First-principles data

NpMn2Si2 (space group I4/mmm) was studied in r²SCAN, where its unit cell volume (Z = 2) equals 169.6 Å³. Within SevenNet-l3i5 (machine-learned potential), Ni3Co3FeMn (space group P4mm, tetragonal) is found to have a unit cell volume (8 atoms) of 87.47 Å³. InTi3O (space group Cmcm, orthorhombic) was studied in r²SCAN, where its unit cell volume equals 298.7 Å³ and its number of atoms in the cell equals 20. Within PET-MAD-S 1.6 (machine-learned potential), In2SeS (space group Pmn2_1, orthorhombic) (remark: doubtful: it relaxed to a cell whose proportions differ from the given one's by over 8%) is found to have a unit cell volume of 209.3 Å³ and a number of formula units Z of 2. Mo6C5 (space group C2/m, monoclinic) was studied in PET-OMat-S (machine-learned potential), where its unit cell volume (Z = 2) equals 250.2 Å³. NbZrBa2O6 (space group P4/mmm, tetragonal) was studied in GGA-PBE, where its unit cell volume (Z = 1) equals 146.3 Å³. CsNaO (space group P4/nmm) was studied in GGA-PBE, where its unit cell volume equals 146.8 Å³ and its number of atoms in the cell equals 6. SnZnBaS4 (space group I-4, tetragonal) was studied in vdW-DF-cx, where its unit cell volume (14 atoms) equals 373.9 Å³. Within r²SCAN, Nd3FeGaS7 (space group P63) is found to have a unit cell volume (Z = 2) of 528.7 Å³ and a volume per atom of 22.03 Å³. Within r²SCAN, RhPtCuAl (space group F-43m) is found to have a unit cell volume (16 atoms) of 212.6 Å³ and a volume per atom of 13.29 Å³. Within r2SCAN+D3(BJ)-ATM, CuPdRhHf (space group Pmmm, orthorhombic) is found to have a unit cell volume of 58.97 Å³ and a number of formula units Z of 1. ZnInCsSe2 (space group Cmme, orthorhombic) was studied in LDA+SOC, where its unit cell volume equals 617.9 Å³, its number of atoms in the cell equals 20 and its volume per atom equals 30.89 Å³. Within r²SCAN, Ir5Si4 (space group R-3m, rhombohedral) is found to have a unit cell volume (hexagonal axes, Z = 3) of 373.1 Å³ and a volume per atom of 13.82 Å³. ordered Na0.5Li1.5BeTe2 (space group Cm, monoclinic) was studied in r²SCAN, where its unit cell volume (20 atoms) equals 465.7 Å³. MgBaAsH (space group P3m1, trigonal) was studied in r²SCAN, where its unit cell volume (4 atoms) equals 89.84 Å³. BiIn2S (space group Fddd, orthorhombic) was studied in HSE, where its unit cell volume equals 848.9 Å³ and its number of formula units Z equals 8. ordered LiNb0.5Ta0.5Se3 (space group R-3, rhombohedral) was studied in PET-OMAD-S (machine-learned potential), where its unit cell volume (hexagonal axes) equals 622.8 Å³ and its number of atoms in the cell equals 30. LiO2I (space group Cmcm) was studied in rev-vdW-DF2, where its unit cell volume equals 254.9 Å³ and its number of atoms in the cell equals 16. Al4Zn2Co (space group Cmcm, orthorhombic) was studied in r²SCAN, where its unit cell volume (Z = 4) equals 397.6 Å³. Within WC, MgNa2Cl4 (space group Cmmm, orthorhombic) is found to have a unit cell volume (Z = 2) of 343.1 Å³ and a volume per atom of 24.51 Å³. Within HSE06+D3, C6Cl2N2S4 (space group P2_1/c, monoclinic) is found to have a unit cell volume (28 atoms) of 500.9 Å³. Within r2SCAN+rVV10, SrSe2S (space group P-42_1m, tetragonal) is found to have a unit cell volume (Z = 2) of 199.6 Å³. Within PET-OMAD-S (machine-learned potential), Cu3Ti (space group Fm-3m, cubic) is found to have a unit cell volume of 199.1 Å³ and a number of formula units Z of 4. InCuO2 (space group P3m1, trigonal) was studied in GGA-PBE, where its unit cell volume (4 atoms) equals 57.53 Å³.